According to r2SCAN, anti-CdI2-type Ta$_2$C has a specific heat capacity at 300 K of 0.161 J g⁻¹ K⁻¹ and an electronic heat capacity of 0.6 J/(mol K).

According to r²SCAN+rVV10, amorphous Al$_2$O$_3$–BaO (36.1 mol% Al$_2$O$_3$, 63.9 mol% BaO) (remark: a learned potential made the glass) has a phonon entropy at 300 K of 2.68 k_B per atom and a zero-point energy of 69.3 meV/atom.

At the PBEsol+DMFT level, barium lead rhodium germanide (BaPbRhGe$_2$) in Fmm2, No. 42 shows an electronic specific heat coefficient C$_{el}$/T of 4.305 mJ/(mol K²).

At the r2SCAN level, Ni3Rh2Pt3 in Immm shows a convex hull distance ΔE$_{hull}$ of 21 meV/atom, an energy of cohesion of 5.31 eV per atom, a density of states at the Fermi level of 0.86 per eV per atom, an unrenormalized Sommerfeld coefficient γ$_0$ of 16.16 mJ/(mol K²), a calculated density of 15.01 g/cm3 and a formation energy E$_f$ calculated with spin–orbit coupling (SOC) of -0.074 eV per atom.

At the r²SCAN, harmonic level, Ni4SiB in Pnma shows a r2SCAN first phonon gap ω$_{top}$/ω$_{bottom}$ (no gap = 1) of 1.14, a zero-point energy (r2SCAN) of 49.6 meV/atom, a S$_{vib}$(298 K, r2SCAN) of 144.0 J/(mol K) and a volumetric lattice heat capacity C$_V$/V at 298 K from r2SCAN harmonic phonons of 3.65 MJ/(m³·K).

At the r2SCAN level, hafnium zinc carbide (Hf$_2$Zn$_2$C) in R$\bar{3}$m, No. 166 shows a convex hull distance ΔE$_{hull}$ of 172 meV/atom, an energy of cohesion of 5.09 eV per atom, a density of states at the Fermi level of 0.29 per eV per atom, an unrenormalized Sommerfeld coefficient γ$_0$ of 3.35 mJ/(mol K²), a calculated density of 10.3 g/cm3 and a formation energy E$_f$ calculated with spin–orbit coupling (SOC) of -0.436 eV per atom.

According to r²SCAN+U, YbTi(PO$_4$)$_2$ in C2/m, No. 12 has a convex hull distance ΔE$_{hull}$ of 14 meV/atom, a density of states at the Fermi level of 0.34 per eV per atom, an unrenormalized Sommerfeld coefficient γ$_0$ of 9.6 mJ/(mol K²) and a calculated density of 4.71 g/cm3.

At the r²SCAN+U level, copper nickel cobalt oxide (CuNiCoO$_4$) in C2/m, No. 12 shows a convex hull distance ΔE$_{hull}$ of 31 meV/atom, a density of states at the Fermi level of 0.19 per eV per atom, an unrenormalized Sommerfeld coefficient γ$_0$ of 3.08 mJ/(mol K²) and a calculated density of 6.08 g/cm3.

At the r2SCAN level, SrAgF4 in C2/m shows a phonon entropy S$_{ph}$(50 K) of 18.0 J/(mol K), a phonon entropy S$_{ph}$(100 K) of 55.2 J/(mol K), a phonon entropy S$_{ph}$(200 K) of 123.6 J/(mol K), a phonon entropy S$_{ph}$(298 K) of 174.6 J/(mol K), a phonon entropy S$_{ph}$(600 K) of 273.0 J/(mol K) and a phonon entropy S$_{ph}$(1000 K) of 348.0 J/(mol K).

At the r2SCAN level, pyrite-type OsTe$_2$ shows a phonon entropy S$_{ph}$(50 K) of 7.5 J/(mol K), a phonon entropy S$_{ph}$(100 K) of 31.5 J/(mol K), a phonon entropy S$_{ph}$(200 K) of 72.9 J/(mol K), a phonon entropy S$_{ph}$(298 K) of 100.5 J/(mol K), a phonon entropy S$_{ph}$(600 K) of 151.5 J/(mol K) and a phonon entropy S$_{ph}$(1000 K) of 189.3 J/(mol K).

According to PBEsol+DMFT, CoRh intermetallic in Pnma, No. 62 (keeping the CoNi lattice) has an electronic specific heat coefficient C$_{el}$/T of 11.316 mJ/(mol K²).

At the r2SCAN level, Sc$_2$Ir$_2$Ga intermetallic in Immm, No. 71 shows a convex hull distance ΔE$_{hull}$ of 52 meV/atom, an energy of cohesion of 5.99 eV per atom, a density of states at the Fermi level of 0.44 per eV per atom, an unrenormalized Sommerfeld coefficient γ$_0$ of 5.20 mJ/(mol K²), a calculated density of 10.22 g/cm3 and a formation energy E$_f$ calculated with spin–orbit coupling (SOC) of -0.954 eV per atom.